Computed values

Crystal & Space group & Theory & Result \\
\hline
WCo3 & I4/mmm & DFT (r2SCAN) & W 5d partial density of states at the Fermi level per eV per W atom 0.33; Co 3d partial density of states at the Fermi level per eV per Co atom 0.57 \\
GaAs/Al0.8125Ga0.1875P on GaAs(001) & - & HSE06 + SOC & conduction-band edge of Al0.8125Ga0.1875P above that of GaAs -0.240 eV; valence-band edge of GaAs above that of Al0.8125Ga0.1875P 0.789 eV; theoretical Eg(GaAs) 1.304 eV; theoretical Eg(Al0.8125Ga0.1875P) 1.853 eV \\